First-principles data

- Co3TlO6 (C2/m): r2SCAN+U distance to the next valence band 0.15 eV
- CuSiAsS (R3m): DFT-r2SCAN calculated band gap 0.39 eV